Formula & Symmetry & System & Theory & Result \\
\hline
C$_{16}$H$_{12}$Ag$_{2}$N$_{8}$ & P$\bar{1}$, No. 2 & - & r2SCAN+rVV10 & C45 -0.3 GPa; C46 -2.8 GPa; C56 -0.7 GPa \\
Ca1 Cl1 O1 & C2/m, No. 12 & - & BEEF-vdW & calculated bandgap energy 2.90 eV \\
Au5 Ba2 Ga1 & I4mm, No. 107 & - & DFT-r2SCAN & D(E$_{F}$) with spin-orbit interaction 0.40 per eV per atom \\
Cd4Te3Se & Pmm2 & (001) surface, ending in half a plane of Cd over TeSe, from the bulk band edges & r2SCAN+rVV10 & surface electron affinity χ 4.38 eV \\
Bi1 Cs1 F4 & Cmcm, No. 63 & - & DFT-r2SCAN & average Bader volume of Cs 38.0 Å^3; average Bader volume of Bi 18.3 Å^3; average Bader volume of F 18.6 Å^3 \\
B1 Co1 Ir2 Mg1 & P4/mmm, No. 123 & - & RPA@r2SCAN & enthalpy of formation -0.20 eV/atom \\
C15H13F & Cc & S on F's site & r2SCAN+rVV10 with HSE06 band edges & number of singly occupied orbitals in the 0 charge state 1; number of singly occupied orbitals in the -1 charge state 0.00 \\
Cs3 I4 N1 O3 Zn1 & Pnma, No. 62 & - & r2SCAN+rVV10 & enthalpy of formation -1.27 eV/atom \\
Si1 Zr5 & Cmmm, No. 65 & - & DFT-r2SCAN & C44 38.5 GPa; C55 15.4 GPa; C66 39.2 GPa \\
InHfF6 & Fm-3m & - & DFT-r2SCAN & magnetic moment 0.00 μB per atom \\
C3H9Cl3GaOP & Cc & - & r2SCAN+rVV10 & effective mass of holes at an angle of 13° to [101] 7.0 m_0; effective hole mass parallel to b 11 m_0; effective mass of holes at an angle of 11° to [10$\bar{1}$] 23 m_0 \\
Nb2Ga3 & Fdd2 & neutral Nb vacancy & DFT-r2SCAN & total magnetic moment difference (cell with one vacancy minus perfect cell) 0.00 Bohr magnetons \\